* Hg2SnS [P21/m, #11]: r2SCAN+rVV10 DOS at the Fermi level (SOC included) 0.13 per eV per atom
* HfSiO4 [I41/amd, #141], defect pair of nitrogen on the oxygen site and an oxygen vacancy: hybrid DFT (HSE06) (remark: the host may rearrange around N_O–v_O(+7); N_O–v_O(+7) may not be converged; N_O(+5) may not be converged; the host may rearrange around N_O(+5)) binding energy Eb (energy cost of separating the pair) for p-type limit, EF = Ev -2.10 eV
* Zr3NbIn2C2 [P3m1, #156]: r2SCAN+rVV10 theoretical band gap 0.00 eV
* Cmce LaOS(110) on P-3m1 La2O3(01-11): r2SCAN+rVV10 interfacial work of separation 0.909 J/m², d_min (film–substrate) 2.31 Å, interface dipole barrier -0.232 eV